Computed values

Within PET-OMat-S (machine-learned potential), tetragonal GaPt$_{2}$Si [P4/mmm] is found to have a wavenumber of the lowest-lying optical phonon at the Brillouin zone centre (negative if imaginary) of 22.44 cm-1.

Within HSE12, rhombohedral Bi (+1.6% equibiaxial strain in (11$\bar{2}$0)) is found to have a wavenumber of the lowest-lying optical phonon at the Brillouin zone centre (negative if imaginary) of 96.96 cm-1.

beta-cristobalite SiO$_{2}$ [I$\bar{4}$2d] (sheared by +3.6% between the [110] and [001] axes) was studied in DFT (PBEsol), where its wavenumber of the lowest-lying optical phonon at the Brillouin zone centre (negative if imaginary) equals 115.0 cm-1, its mean phonon thermal conductivity κ$_{ph}$ at a temperature of 300 K equals 8.279 W/m·K, its phonon thermal conductivity perpendicular to the c-axis at 300 K equals 8.415 W/m·K and its mean κ$_{lat}$ of the monoisotopic crystal at T = 300 K equals 8.291 W/m·K. When unstrained SiO2 (amorphous, fused quartz glass) is measured, the thermal conductivity is 1.4 W/(m K). When unstrained SiO2 (α-quartz, P3121) is measured, the thermal conductivity is 7.5 W/(m K) (in the basal plane, 250 K).

Within HSE12, rhombohedral Ni$_{2}$SrSi [R$\bar{3}$m] is found to have a wavenumber of the lowest-lying optical phonon at the Brillouin zone centre (negative if imaginary) of 77.60 cm-1.

orthorhombic Al$_{2}$SrO$_{4}$ [Pnma] was studied in rigid-ion Morse (force field), where its wavenumber of the lowest-lying optical phonon at the Brillouin zone centre (negative if imaginary) equals -46.06 cm-1.

Within DFT (LDA), monoclinic HgPbBr$_{2}$I$_{2}$ [C2/m] is found to have a wavenumber of the lowest-lying optical phonon at the Brillouin zone centre (negative if imaginary) of 25.77 cm-1.

Within MACE-MPA-0 (machine-learned potential), tetragonal Pd$_{11}$Hf$_{9}$ [I4/m] is found to have a wavenumber of the lowest-lying optical phonon at the Brillouin zone centre (negative if imaginary) of -44.88 cm-1.

Within DFT (LDA), orthorhombic PbZr [Cmcm] is found to have a wavenumber of the lowest-lying optical phonon at the Brillouin zone centre (negative if imaginary) of 38.06 cm-1.